Simulation summary

* ZnSb2O4 (P42/mbc), Al on Zn's site, in the growth that favours it most: r²SCAN with HSE06 band edges (remark: further charges may be stable) defect formation energy of the +1 charge state for E_F at the valence band edge -1.88 eV, defect formation energy of the 0 charge state for E_F at the valence band edge 1.60 eV